Calculated properties

1. SrRh4Sb12 [Im-3]: r²SCAN Sb NQR frequency ν_NQR (highest line) 50.7 MHz
2. Ba₂AlNpS₆ [Fm3̄m, No. 225]: r²SCAN S NQR frequency ν_NQR (highest line) 2.62 MHz